CdCu2GeTe3S in Cm; r2SCAN+rVV10; volume of the unit cell 412.6 Å³; number of atoms in the cell 16
AgNiSrGe in P4/nmm; DFT-r2SCAN; volume of the unit cell (Z = 2) 175.0 Å³
Lu3GaO6 in Cmc21; DFT-r2SCAN; volume of the unit cell (40 atoms) 500.0 Å³
B2AsN in P-4m2; DFT-r2SCAN; volume of the unit cell (Z = 1) 38.28 Å³
Si2STe3 in Cm; HSE06+D3; volume of the unit cell 421.3 Å³; number of formula units Z 2; volume per atom 35.11 Å³
hafnium(IV) silicate in P2; DFT-r2SCAN; volume of the unit cell 275.9 Å³; number of formula units Z 3; volume per atom 15.33 Å³
zinc cobaltite in Fd-3m; r2SCAN+U; volume of the unit cell (Z = 8) 525.3 Å³
Al3Ga4Sb4As3 in Imm2; DFT (LDA); volume of the unit cell 715.5 Å³; number of formula units Z 2